Computed values

compound & symmetry & case & method & result \\
\hline
MgMoIr$_2$ & P4/mmm, no. 123 & - & PBEsol+DMFT & largest paramagnetic-state d-shell local moment at long times 0.109 μB; largest unscreened (instantaneous) d-shell local moment 1.758 μB; mass enhancement factor 1.046 \\
rhombohedral BiFeO3 & R3c & +1% biaxial strain in the (11-20) plane & PBEsol+DMFT & largest paramagnetic-state d-shell local moment at long times 4.691 μB; largest unscreened (instantaneous) d-shell local moment 4.719 μB \\
Pt3Ni & I4/mmm & (100) surface, 5.7 Å film & PBEsol+DMFT & largest paramagnetic-state d-shell local moment at long times 0.651 μB; largest unscreened (instantaneous) d-shell local moment 1.067 μB \\
NbCoCu4 & F-43m & - & PBEsol+DMFT & largest paramagnetic-state d-shell local moment at long times 0.279 μB; largest unscreened (instantaneous) d-shell local moment 1.790 μB; mass enhancement factor 1.291 \\
TiRu$_7$ & Fm$\bar{3}$m, no. 225 & - & PBEsol+DMFT & largest paramagnetic-state d-shell local moment at long times 0.126 μB; largest unscreened (instantaneous) d-shell local moment 1.593 μB; mass enhancement factor 1.214 \\
La$_2$Rh$_3$Zn & R$\bar{3}$m, no. 166 & - & PBEsol+DMFT & largest paramagnetic-state d-shell local moment at long times 0.044 μB; largest unscreened (instantaneous) d-shell local moment 1.179 μB; mass enhancement factor 1.083 \\
MnRuRhGa & R3m & at 6 GPa & PBEsol+DMFT & largest paramagnetic-state d-shell local moment at long times 3.291 μB; largest unscreened (instantaneous) d-shell local moment 3.520 μB \\
α′-CoFe & - & - & PBEsol+DMFT & largest paramagnetic-state d-shell local moment at long times 2.318 μB; largest unscreened (instantaneous) d-shell local moment 2.618 μB \\
MgNiP & I4/mmm, no. 139 & - & PBEsol+DMFT & largest paramagnetic-state d-shell local moment at long times 0.055 μB; largest unscreened (instantaneous) d-shell local moment 0.935 μB; mass enhancement factor 1.169 \\
ZrFeNi2Pd2 & Imm2 & - & PBEsol+DMFT & largest paramagnetic-state d-shell local moment at long times 2.791 μB; largest unscreened (instantaneous) d-shell local moment 2.880 μB \\
PdAu2F5 & C2/m & +1% uniaxial strain along [100] & PBEsol+DMFT & largest paramagnetic-state d-shell local moment at long times 1.722 μB; largest unscreened (instantaneous) d-shell local moment 1.800 μB \\
CoAu$_2$In$_2$ & P3m1, no. 156 & Li incorporated on the Au sublattice (11-fold site), site fraction 1/12 & PBEsol+DMFT & largest paramagnetic-state d-shell local moment at long times 1.136 μB; largest unscreened (instantaneous) d-shell local moment 1.664 μB \\